Simulation summary

Formula	Symmetry	Theory	Lattice specific heat at 298 K in the harmonic approximation (r2SCAN) [J/(mol K)]	lab value
α-germanium monoselenide (GeSe)	Pnma	r2SCAN+rVV10, harmonic, at constant volume	47.8	heat capacity = 49.9 J/(mol K) (298 K)